Calculated properties

Tm-Pd-Pb compound Tm$_2$Pd$_2$Pb [P4/mbm]; r2SCAN; lightness in the CIE L*a*b* color space 78; a* 0.00; CIELAB b* 0.00; C* (CIELAB color) 0.00
MgZrPdGa [F-43m]; MS2; ΔE$_f$ -0.59 eV atom⁻¹